Q: What does r2SCAN+U give for rhombohedral NiGaF6 (nickel gallium fluoride) [No. 148]?
A: The rms thermal displacement of Ni atoms parallel to c at 298 K is 0.070 angstrom, the root-mean-square displacement of nickel perpendicular to the c axis at 298 K is 0.071 angstrom, the rms thermal displacement of Ga atoms parallel to c at 298 K is 0.071 angstrom, the root-mean-square displacement of gallium perpendicular to the c axis at 298 K is 0.074 angstrom, the rms thermal displacement of F atoms parallel to c at 298 K is 0.100 angstrom and the root-mean-square displacement of fluorine perpendicular to the c axis at 298 K is 0.097 angstrom.

Q: What does r2SCAN+rVV10 give for Tm(OH)2Cl [P21/m]?
A: The square root of the a-axis mean-square displacement of Tm at 298 K is 0.072 angstrom, the √⟨u_b²⟩ of Tm at 298 K is 0.064 angstrom, the rms thermal displacement of Tm atoms parallel to c at 298 K is 0.087 angstrom, the square root of the a-axis mean-square displacement of O at 298 K is 0.082 angstrom, the √⟨u_b²⟩ of O at 298 K is 0.087 angstrom and the rms thermal displacement of O atoms parallel to c at 298 K is 0.088 angstrom.

Q: What does r2SCAN+rVV10 give for tetragonal Ag2InAlTe4 (silver indium aluminum telluride) [No. 82]?
A: The rms thermal displacement of Ag atoms parallel to c at 298 K is 0.178 angstrom, the root-mean-square displacement of silver perpendicular to the c axis at 298 K is 0.179 angstrom, the rms thermal displacement of In atoms parallel to c at 298 K is 0.128 angstrom, the root-mean-square displacement of indium perpendicular to the c axis at 298 K is 0.135 angstrom, the rms thermal displacement of Al atoms parallel to c at 298 K is 0.120 angstrom and the root-mean-square displacement of aluminum perpendicular to the c axis at 298 K is 0.125 angstrom.

Q: What does r2SCAN+rVV10 give for triclinic K2CdSb(SH)S3 [No. 2]?
A: The square root of the a-axis mean-square displacement of S at 298 K is 0.158 angstrom, the √⟨u_b²⟩ of S at 298 K is 0.152 angstrom and the rms thermal displacement of S atoms parallel to c at 298 K is 0.148 angstrom.

Task: estimate the r2SCAN+U result for SrNiSi2O6 [C2/c].
Answer: square root of the a-axis mean-square displacement of Sr at 298 K 0.100 angstrom, √⟨u_b²⟩ of Sr at 298 K 0.069 angstrom, rms thermal displacement of Sr atoms parallel to c at 298 K 0.082 angstrom, square root of the a-axis mean-square displacement of Ni at 298 K 0.071 angstrom, √⟨u_b²⟩ of Ni at 298 K 0.070 angstrom and rms thermal displacement of Ni atoms parallel to c at 298 K 0.065 angstrom

Q: What does r2SCAN+U give for monoclinic Al2V2O7 (aluminum vanadium oxide) [No. 15]?
A: The square root of the a-axis mean-square displacement of O at 298 K is 0.093 angstrom, the √⟨u_b²⟩ of O at 298 K is 0.094 angstrom and the rms thermal displacement of O atoms parallel to c at 298 K is 0.100 angstrom.

Q: What does r2SCAN+U give for rhombohedral GaCrF6 (gallium chromium fluoride) [No. 148]?
A: The rms thermal displacement of Ga atoms parallel to c at 298 K is 0.068 angstrom, the root-mean-square displacement of gallium perpendicular to the c axis at 298 K is 0.072 angstrom, the rms thermal displacement of Cr atoms parallel to c at 298 K is 0.065 angstrom, the root-mean-square displacement of chromium perpendicular to the c axis at 298 K is 0.069 angstrom, the rms thermal displacement of F atoms parallel to c at 298 K is 0.099 angstrom and the root-mean-square displacement of fluorine perpendicular to the c axis at 298 K is 0.095 angstrom.

Q: What does r²SCAN give for leonardsenite (MgAlF5·2H2O)?
A: The square root of the a-axis mean-square displacement of F at 298 K is 0.089 angstrom, the √⟨u_b²⟩ of F at 298 K is 0.102 angstrom and the rms thermal displacement of F atoms parallel to c at 298 K is 0.108 angstrom.

Task: estimate the r²SCAN result for orthorhombic CaInAlS4 (calcium indium aluminum sulfide) [No. 63].
Answer: square root of the a-axis mean-square displacement of Ca at 298 K 0.120 angstrom, √⟨u_b²⟩ of Ca at 298 K 0.110 angstrom, rms thermal displacement of Ca atoms parallel to c at 298 K 0.105 angstrom, square root of the a-axis mean-square displacement of In at 298 K 0.134 angstrom, √⟨u_b²⟩ of In at 298 K 0.101 angstrom and rms thermal displacement of In atoms parallel to c at 298 K 0.112 angstrom

Q: What does r²SCAN give for Rb2LiCoH6 [P-3m1]?
A: The rms thermal displacement of Rb atoms parallel to c at 298 K is 0.172 angstrom, the root-mean-square displacement of rubidium perpendicular to the c axis at 298 K is 0.138 angstrom, the rms thermal displacement of Li atoms parallel to c at 298 K is 0.122 angstrom, the root-mean-square displacement of lithium perpendicular to the c axis at 298 K is 0.148 angstrom, the rms thermal displacement of Co atoms parallel to c at 298 K is 0.111 angstrom and the root-mean-square displacement of cobalt perpendicular to the c axis at 298 K is 0.117 angstrom.

Task: estimate the r2SCAN+U result for tetragonal ZnNiFeF6 (zinc nickel iron fluoride) [No. 102].
Answer: rms thermal displacement of Zn atoms parallel to c at 298 K 0.077 angstrom, root-mean-square displacement of zinc perpendicular to the c axis at 298 K 0.086 angstrom, rms thermal displacement of Ni atoms parallel to c at 298 K 0.073 angstrom, root-mean-square displacement of nickel perpendicular to the c axis at 298 K 0.079 angstrom, rms thermal displacement of Fe atoms parallel to c at 298 K 0.075 angstrom and root-mean-square displacement of iron perpendicular to the c axis at 298 K 0.083 angstrom

Q: What does r2SCAN+rVV10 give for zero-dimensional perovskite Cs4PbBr6 [R-3c]?
A: The rms thermal displacement of Cs atoms parallel to c at 298 K is 0.171 angstrom, the root-mean-square displacement of cesium perpendicular to the c axis at 298 K is 0.188 angstrom, the rms thermal displacement of Pb atoms parallel to c at 298 K is 0.138 angstrom, the root-mean-square displacement of lead perpendicular to the c axis at 298 K is 0.147 angstrom, the rms thermal displacement of Br atoms parallel to c at 298 K is 0.172 angstrom and the root-mean-square displacement of bromine perpendicular to the c axis at 298 K is 0.177 angstrom.

Q: What does r²SCAN give for monoclinic Mg7Si8O22(O2) [No. 12]?
A: The square root of the a-axis mean-square displacement of Mg at 298 K is 0.083 angstrom, the √⟨u_b²⟩ of Mg at 298 K is 0.074 angstrom, the rms thermal displacement of Mg atoms parallel to c at 298 K is 0.075 angstrom, the square root of the a-axis mean-square displacement of Si at 298 K is 0.065 angstrom, the √⟨u_b²⟩ of Si at 298 K is 0.067 angstrom and the rms thermal displacement of Si atoms parallel to c at 298 K is 0.063 angstrom.

Q: What does r²SCAN give for BiInO3 [Pnma]?
A: The square root of the a-axis mean-square displacement of Bi at 298 K is 0.076 angstrom, the √⟨u_b²⟩ of Bi at 298 K is 0.097 angstrom, the rms thermal displacement of Bi atoms parallel to c at 298 K is 0.074 angstrom, the square root of the a-axis mean-square displacement of In at 298 K is 0.068 angstrom, the √⟨u_b²⟩ of In at 298 K is 0.066 angstrom and the rms thermal displacement of In atoms parallel to c at 298 K is 0.070 angstrom.